Simulation summary

According to r2SCAN, the C-polar (111) surface of zinc-blende SiC with a mixed monolayer (⅓ CH$_{3}$, ⅔ N) under an applied strain of −0.5% has an ionization potential of 5.21 eV and an electron affinity χ$_{s}$ of 3.53 eV.